Formula & Space group & Method & Remark & Result \\
\hline
MnPdPtO6 & P-31m & rMGGAC & not the ground state & net moment per formula unit 3.00 μB \\
ZnPrSbO & No. 129 & r²SCAN+rVV10 & 4f moments left out & total spin moment 0.00 μB per formula unit \\
CoLiCl3 & No. 161 & r²SCAN+U+rVV10 & - & total spin moment per formula unit 0.00 μB \\
Ti2Y2Si3 & No. 63 & r2SCAN & the magnetic order is undecided & total magnetic moment 0.00 μB per formula unit \\
SnSr2GeO6 & No. 87 & HSE06 & - & total magnetic moment per formula unit 0.00 μB \\
Y2NF2 & No. 164 & r²SCAN+D4 & - & total magnetic moment 0.00 μB per formula unit \\
Mn2SrO3 & No. 65 & PBEsol & another spin order may be lower & magnetic moment 7.34 μB/formula unit \\
MoFr2OBr5 & No. 107 & HISS & another spin order may be lower & magnetic moment 1.00 μB per formula unit \\